In2AlN3 (space group Cmc2_1, orthorhombic) | r2SCAN meta-GGA | Kurtz–Perry effective second-harmonic generation coefficient dKP: 2.79 pm/V | maximum SHG coefficient d for parallel pump and harmonic polarizations: 5.37 pm/V | Miller's ratio: 0.021 pm/V